Heusler ScPd2Sn [Fm-3m] by DFT-PBEsol → bulk modulus B 142 GPa
SrAl2Si2 [P-3m1], neutral Al_Si defect, 30-atom cell, from the pure elements by DFT-PBEsol → defect formation enthalpy ΔHf 1.30 eV
Ti6IrIn [Pm-3] by DFT (r2SCAN) → average volume per atom 16.6 Å³/atom
MoSi2-type TaNi2, +2% uniaxial strain along [110], other dimensions held by DFT-PBEsol → near-Fermi-level density of states (DOS, window half-width ≈ 0.2 eV) 0.437 states/eV per atom, Fermi-surface average of vF 4.176 10⁵ m/s, isotropically averaged Drude plasma energy 4.206 eV, orientationally averaged ρλ figure of merit 13.08 10⁻¹⁶ Ω m², total energy per atom referenced to zero strain 6.497 meV atom⁻¹, applied uniaxial stress (σ > 0 for tension) 7.905 GPa
CuAl4 [P4/mcc] by PBEsol with the coupling to phonons → linear specific heat coefficient 7.48 mJ/(mol K²)
MgHgSeTe [R3m] by DFT (r2SCAN) → harmonic mean of the directional hole effective masses 0.174 m_0
Al2TeSe4 [I4/m] by r²SCAN with spin-orbit coupling → r2SCAN spin splitting at the valence band maximum 0.000 meV, valence-band-edge Rashba constant calculated with r²SCAN 0.00 eV Å, CB-edge spin splitting Δc from r2SCAN 0.000 meV, Rashba parameter at the conduction band minimum (r2SCAN) 0.00 eV Å, valley splitting at the valence band maximum (r2SCAN) 0.000 meV
(010) InGaAlP3 surface [Cm], 6.0 Å film by DFT-PBE → calculated direct band gap 0.926 eV